Q: What does DFT-HSE06 give for Cu4Al3 (R3)?
A: The bulk modulus K is 116 GPa.

Q: What does DFT-r2SCAN give for Ba2Pd3InGa4 (P-4m2)?
A: The bulk modulus K is 69 GPa.

Q: What does r²SCAN + spin-orbit coupling give for valence-band holes in AgBiMo2O8 (I-4m2)?
A: The thermopower S with 1e+18 carriers/cm³ at 900 K is 771 μV K⁻¹, the thermopower S with 1e+19 carriers/cm³ at 900 K is 573 μV K⁻¹, the thermopower S with 1e+20 carriers/cm³ at 900 K is 374 μV K⁻¹ and the thermopower S with 1e+21 carriers/cm³ at 900 K is 172 μV K⁻¹.

Task: estimate the r²SCAN+rVV10 result for C7H3OClF2 (P-1).
Answer: average Bader volume of C 9.2 Å3, average Bader volume of H 6.0 Å3, average Bader volume of O 17.8 Å3, average Bader volume of Cl 30.3 Å3 and average Bader volume of F 14.6 Å3

Task: estimate the DFT-HSE06 result for Ca2Ge4Se3S3 (P2/m).
Answer: theoretical minimum direct band gap 1.225 eV and direction-averaged hole mass mh (harmonic mean) 0.230 m_e

Task: estimate the PET-OMat-S (machine-learned potential) result for Mn4GaAlN2 (P-6m2).
Answer: formation energy per atom -0.35 eV/atom

Q: What does r²SCAN+U give for KNiAsO4·H2O (Pmn21)?
A: The mean Bader charge on potassium atoms is 0.87 e, the mean Bader charge on nickel atoms is 1.37 e, the mean Bader charge on hydrogen atoms is 0.63 e, the mean Bader charge on arsenic atoms is 2.77 e and the mean Bader charge on oxygen atoms is -1.26 e.

Q: What does DFT-r2SCAN give for Ta4Ga2CN (P-3m1)?
A: The atomic volume is 13.9 Å³/atom.

Task: estimate the SG4 result for NaZrRhSn (F-43m).
Answer: atomic volume 17.7 Å³/atom

Q: What does r²SCAN+rVV10 give for La6AsS5 (C2/m)?
A: The occupied As 4p band center relative to the Fermi level is -2.72 eV, the occupation n_3p per S atom is 4.5 and the occupied S 3p band center relative to the Fermi level is -4.60 eV.

Q: What does r²SCAN+rVV10 give for GdYAs2 (R-3m)?
A: The net spin moment is 1.75 μ_B/atom.

Q: What does DFT-r2SCAN give for Sc2GaO4 (Pc)?
A: The net spin moment is 0.00 μ_B/atom.

Q: What does r²SCAN+U shifted to the HSE06 gap give for NiScTeO6 (P42nm)?
A: The theoretical absorption edge offset above Eg is 0.09 eV, the direct absorption onset at α = 10 μm⁻¹ is 2.23 eV, the α_dir(589 nm) is 3.1 per μm and the ideal solar cell efficiency for a 0.5 μm thick absorber with direct absorption only is 22.8 %.

Task: estimate the DFT-r2SCAN result for MgRhPdSn (F-43m).
Answer: shear modulus G 29.7 GPa, Young's modulus 83.4 GPa, Poisson's coefficient ν 0.40, volumetric mass density 9.08 g/cm3, bulk modulus of elasticity 145 GPa and universal anisotropic index 20

Q: What does r²SCAN+rVV10 give for Al2SeS2 (C2/m)?
A: The monolayer thickness excluding van der Waals radii is 7.31 Å, the strain ε of the layer when freed from the bulk is 0.0 %, the interlayer spacing in the crystal is 9.84 Å and the shortest interlayer contact is 3.85 Å.

Q: What does r²SCAN+rVV10 give for Ca2Cd2Sb3 (C2/m)?
A: The energy above hull (E_hull) is 9 meV/atom, the cohesive energy is 2.93 eV/atom, the volumetric mass density is 5.58 g/cm3 and the formation energy per atom including spin-orbit coupling is -0.723 eV/atom.

Task: estimate the derived from HSE06, and from the study of self-trapping (r²SCAN+rVV10, with the carrier's self-interaction removed), with any spin-orbit correction result for LiSnCl3 (R3c).
Answer: theoretical conduction band minimum relative to the small hole polaron level, with any spin-orbit correction to Eg 2.35 eV

Task: estimate the r²SCAN+rVV10 result for HgCdTe2 (Pmn21).
Answer: dE_g/dP 63.3 meV/GPa, theoretical band-gap deformation potential dE_g/d ln V -2.70 eV, theoretical aV (lowest direct gap) -2.70 eV and bulk modulus of elasticity 42.6 GPa

Q: What does r²SCAN+rVV10 give for Sn2GeO6 (P42/mnm)?
A: The net spin moment is 0.00 μ_B/atom.

Q: What does r²SCAN+rVV10 give for cubic ZrMo2(110) deposited on TiO2(100) (P42/mnm) (remark: this method failed a lab check: work of separation)?
A: The work of interfacial separation is 2.70 J m-2.

Q: What does r²SCAN+U give for Ca2FeMoO6 (C2/m)?
A: The average on-site plus induced spin moment μs per Fe is 4 Bohr magnetons.

Q: What does DFT-r2SCAN give for BaBiMgF7 (P21/c)?
A: The per-axis rms displacement of Ba atoms from equilibrium at 0 K is 0.041 Å, the per-axis rms displacement of Bi atoms from equilibrium at 0 K is 0.033 Å, the per-axis rms displacement of Mg atoms from equilibrium at 0 K is 0.053 Å and the per-axis rms displacement of F atoms from equilibrium at 0 K is 0.069 Å.

Q: What does DFT-r2SCAN give for Nd10Au3As8O10(213) (I4/m) (outermost layer As, subsurface 5 O)?
A: The WF is 3.39 eV.

Q: What does r²SCAN+rVV10 give for Sn2GeSe3 (Immm)?
A: The atomic volume is 25.1 Å³/atom.